DFT results

Hf2TaS4Se2 (space group P-3m1), arsenic substituting for sulfur (site 2 of 2), 1 in 16 / PET-OMat-S (machine-learned potential) (remark: doubtful: it includes the strain energy of another functional's geometry) / substitutional energy: 2.56 eV
stannite Cu2ZnGeS4 (space group I-42m), Ir substituting for Zn, 1 in 4 / optB86b-vdW (remark: doubtful: it includes the strain energy of another functional's geometry) / substitutional energy: 2.67 eV
In3Ga3N4As2 (space group P3m1), cobalt substituting for gallium (site 2 of 3), 1 in 9 / r2SCAN meta-GGA / substitutional energy: 1.09 eV
beta-MoSi2 (space group P6_222), beryllium substituting for silicon, 1 in 18 / DFT (PBEsol) / substitutional energy: 0.13 eV
WMoGeSi3 (space group P4/mmm), niobium substituting for tungsten (next to 2 Ge and 8 Si), 1 in 8 / r²SCAN+rVV10 / substitutional energy: -0.65 eV
CaMo2Ge2C (space group P4/mmm), nitrogen substituting for carbon, 1 in 4 / PET-OMat-S (machine-learned potential) / substitutional energy: -1.27 eV
Y2Cu2Te (space group P-6m2), cobalt substituting for copper (site 2 of 2), 1 in 12 / r2SCAN meta-GGA / substitutional energy: 0.50 eV
In3AlP2Sb2 (space group P1), gallium substituting for aluminum (next to 3 P and 1 Sb), 1 in 4 / MACE-MPA-0 (machine-learned potential) / substitutional energy: 0.30 eV
Sc2Ga3AlN6 (space group C2/m), carbon substituting for nitrogen (next to 2 Al, 1 Ga and 3 Sc), 1 in 18 / PET-OMAD-S+D3(BJ) (machine-learned potential) / substitutional energy: 3.82 eV
Cd2Zn3O5 (space group R-3m), In substituting for Cd, 1 in 8 / DFT-LDA (remark: doubtful: it includes the strain energy of another functional's geometry) / substitutional energy: -0.51 eV
PtAlO4 (space group I4_1md), nitrogen substituting for oxygen (next to 2 Al and 1 Pt), 1 in 16 / N12 (remark: doubtful: it includes the strain energy of another functional's geometry) / substitutional energy: 4.06 eV
WAl5 (space group P6_322), copper substituting for tungsten, 1 in 6 / SevenNet-l3i5 (machine-learned potential) / substitutional energy: 1.20 eV